DFT results

SCAN+rVV10 predicts that monoclinic TaPtSe₃Te in Cm has a cell volume V (12 atoms) of 282.7 Å³ and a volume per atom of 23.56 Å³.
r²SCAN gives triclinic Ni₆Pt₅ in P1 a cell volume (Z = 1) of 143.2 Å³.
r²SCAN predicts that Au4SnSb in P4/mmm has a unit-cell volume of 122.1 Å³ and a number of atoms in the cell of 6.
r²SCAN gives LuPd2Sn in Fm-3m a cell volume of 297.1 Å³, a number of formula units Z of 4 and a volume per atom of 18.57 Å³.
r2SCAN+rVV10 predicts that Co2Pd2Ni5 in C2/m has a unit cell volume (18 atoms) of 207.2 Å³.
PBE predicts that tetragonal Zr₂GeSiO₈ in I4̄ has a cell volume V (24 atoms) of 250.1 Å³.
PET-OMat-S (machine-learned potential) gives white tin (tin) a cell volume (4 atoms) of 113.9 Å³.
GFN1-xTB (tight binding) gives MoRh8 in I4/mmm a volume of the conventional unit cell (18 atoms) of 266.8 Å³.
PET-OMat-S (machine-learned potential) predicts that Al8C4S3O in R3m has a cell volume V (hexagonal axes, 48 atoms) of 726.0 Å³.
r²SCAN gives monoclinic CuBS₂ in P2₁ a conventional cell volume of 126.3 Å³ and a number of formula units Z of 2.
HSE06 gives trigonal Cu₃AlS₃ in P3̄1m a unit cell volume (Z = 2) of 220.4 Å³.
LDA gives TaP in Pnma a conventional cell volume (8 atoms) of 123.4 Å³.